Computed values

Calculations on Cr4GaGeC2 (No. 187) (double counting: fixed, bands: pbesol, kelvin: 600) with PBEsol+DMFT at 600 K with a fixed double counting yield a proportion of states on the magnetic ions at the poorer edge of the DMFT band gap, defined as 0 if the gap is absent or set by a broad band of 0.00 % and an electronic heat capacity coefficient by DMFT of 32 mJ/(mol K²).

Calculations on Hf3NiP2 (Pnma) with PBEsol+DMFT at 600 K with a fixed double counting yield a proportion of states on the magnetic ions at the poorer edge of the DMFT band gap, defined as 0 if the gap is absent or set by a broad band of 0.00 % and an electronic heat capacity coefficient by DMFT of 7.08 mJ/(mol K²).